At the DFT-HSE06 level, NiV3S6 (P-1) shows a hole effective mass along the heaviest direction of 7.6 mₑ, a hole density-of-states effective mass of 1.2 mₑ and a valence band effective density of states N$_{v}$ at 300 K of 3.4e+19 cm⁻³.
At the HSE06 + spin-orbit coupling level, Cu₂HgSnTe₃Se (Cm) shows a hole effective mass along the heaviest direction of 0.66 mₑ, a hole density-of-states effective mass of 0.33 mₑ and a valence band effective density of states N$_{v}$ at 300 K of 4.7e+18 cm⁻³.
At the DFT-HSE06 level, Ti$_{5}$TaO$_{12}$ (C2/m, no. 12) shows a hole effective mass along the heaviest direction of 24 mₑ, a hole density-of-states effective mass of 3.2 mₑ and a valence band effective density of states N$_{v}$ at 300 K of 1.4e+20 cm⁻³.
At the HSE06 + spin-orbit coupling level, 87R-SiC (R3m) shows a hole effective mass along the heaviest direction of 2.9 mₑ, a hole density-of-states effective mass of 1.9 mₑ and a valence band effective density of states N$_{v}$ at 300 K of 6.4e+19 cm⁻³. Measurements on SiC (α, P63mc) find a hole mass of 1 m_e (weighted average).